DFT results

Task: estimate the r2SCAN+rVV10 result for Zr8O2N in #164.
Answer: unit-cell volume (Z = 1) 202.4 Å³ and volume per atom 18.40 Å³

Task: estimate the r2SCAN+D3(BJ) result for CdHgO2 in Pmmn.
Answer: unit cell volume (8 atoms) 108.3 Å³

Q: What does DFT-PBE give for ScRh2P in Pnma?
A: The unit cell volume (Z = 4) is 241.3 Å³ and the volume per atom is 15.08 Å³.

Q: What does DFT (r2SCAN) give for La2Ni3RhAs4 in #115?
A: The volume of the conventional unit cell is 174.6 Å³ and the number of formula units Z is 1.

Task: estimate the DFT (r2SCAN) result for HfZr2 in #191.
Answer: conventional cell volume 67.94 Å³ and number of formula units Z 1

Q: What does DFT (r2SCAN) give for NaAl3Ge2O9 in P-3?
A: The unit cell volume (30 atoms) is 285.9 Å³ and the volume per atom is 9.530 Å³.

Task: estimate the PBE+SOC result for Ge7C in #38.
Answer: cell volume V (16 atoms) 341.2 Å³

Q: What does DFT-PBE give for cubic Ag2O?
A: The cell volume is 112.0 Å³, the number of atoms in the cell is 6 and the volume per atom is 18.67 Å³.